DFT results

| crystal | space group | system | theory | remark | share of the density of states projected onto magnetic ions at the poorer gap edge in dynamical mean-field theory (0 if there is no gap or a wide band sets it) [%] | electronic heat capacity coefficient by DMFT [mJ/(mol K²)] |
|---|---|---|---|---|---|---|
| MgTi3O6 | R-3 | - | r2SCAN+DMFT at 600 K | - | 0.00 | 24 |
| dicobalt germanide (Co2Ge) | Pnma | - | PBEsol+DMFT at 600 K with a fixed double counting | - | 0.00 | 20.4 |
| TiPtSi | Pnma | - | r2SCAN+DMFT at 600 K with a fixed double counting | - | 0.00 | 1.104 |
| ErCoGe | P63mc | - | PBEsol+DMFT at 600 K with a fixed double counting | 4f levels left out | 0.00 | 12.3 |
| Y12Co6Ag | Im-3 | - | PBEsol+DMFT at 600 K with a fixed double counting | - | 0.00 | 47.9 |
| Ti2Ta2NbC5 | C2/m | double counting: fixed, bands: r2scan, kelvin: 600 | r2SCAN+DMFT at 600 K with a fixed double counting | - | 0.00 | 6.8 |
| V3AsTe3 | P63/m | - | r2SCAN+DMFT at 600 K with a fixed double counting | - | 0.00 | 61.6 |
| MgTi2CN2 | P-3m1 | double counting: fixed, bands: pbesol, kelvin: 600 | PBEsol+DMFT at 600 K with a fixed double counting | - | 0.00 | 1.2 |